First-principles data

* orthorhombic NiTe₂ (Pnnm, No. 58): optB88-vdW lowest optical phonon at the zone centre (negative if imaginary) 60.49 cm⁻¹
* trigonal MnSe (P3̄m1, No. 164), -1% biaxial strain in the (0001) plane: r²SCAN+rVV10 largest spin moment on one atom 4.258 μB, median energy of the optical transitions 5.298 eV, energy relative to the unstrained cell 1.042 meV/atom, mean in-plane stress, positive in tension -0.763 GPa
* orthorhombic Ba₃Ru₂O₇ (Cmmm, No. 65): r²SCAN+rVV10 hydrostatic bulk modulus 75.2 GPa
* orthorhombic YBi₂RuO₈ (Cmmm, No. 65): r2SCAN resistivity times mean free path along worst axis 112 ×10⁻¹⁶ Ω m²
* rhombohedral NaICl₂ (R3̄m, No. 166): rSCAN calculated smallest direct gap 2.797 eV
* monoclinic Fe₂Pt₄Cu₃ (C2/m, No. 12): r2SCAN field gradient Vzz (Fe) 2.52 ×10²¹ V/m², field gradient's asymmetry (Fe) 0.63
* RuAl(110)/LaAlO₃(112̄0) stack: r²SCAN+rVV10 spacing 1.61 Å
* YCuOSe (P4/nmm), (100) surface, 3.8 Å film: HISS calculated band gap 2.34 eV [observed: bulk YCuOSe (tetragonal, P4/nmm): optical gap = 2.58 eV (powder, direct, diffuse reflection)]
* tetragonal PdF₂: r2SCAN rms displacement along one axis at 0 K (Pd) 0.036 Å, rms displacement along one axis at 0 K (F) 0.066 Å
* NdBO3 (P-1): HSE06 (remark: 4f levels left out) calculated least direct gap 6.97 eV
* β-Al₀.₅In₀.₂₅Ga₁.₂₅O₃/β-Ga₁.₇₅Al₀.₂₅O₃ heterojunction, strained to β-Ga₂O₃ (010): a dielectric-dependent hybrid with spin–orbit coupling electron barrier from the first layer into the second -0.001 eV, calculated first layer's gap 5.172 eV, calculated second layer's gap 5.240 eV
* triclinic SrWON₂ (P1, No. 1): r2SCAN switching barrier upper bound 214 meV/atom, polar well depth upper bound 214 meV/atom, ideal switching field upper bound 252 MV/cm, non-polar reference's energy above the crystal 214 meV/atom
* tetragonal La₂MgRh₄Sb₃ (P4̄m2, No. 115): r2SCAN states at Fermi level with spin-orbit coupling 0.54 per eV per atom
* rhombohedral Li₈PtO₆ (R3̄, No. 148): r²SCAN shifted to the HSE06 gap onset of direct absorption at 1 per μm 4.16 eV, calculated onset above band gap 0.14 eV, onset of direct absorption at 10 per μm 4.44 eV, direct absorption at 589 nm 0.00 per μm, efficiency of an ideal solar cell 0.5 μm thick by direct absorption 0.0 %
* tetragonal CuIn₂PSe₂ (I4̄m2, No. 119), CB electrons: r²SCAN with spin–orbit coupling (remark: The undoped crystal's own electrons and holes change the coefficient by 10 μV/K or more up to 10¹⁸ per cm³ at 600 K and up to 10¹⁹ at 900 K, and the second set's often at heavier doping and lower temperature too. Those values hang on the gap, and on giving electrons and holes the same relaxation time. r2SCAN usually makes a gap too narrow) Seebeck coefficient at 300 K (doping 1e+19 per cm³) -49 μV/K
* hexagonal BaPtS₃ (P6₃/mmc, No. 194): r2SCAN electron effective mass 0.46 m_e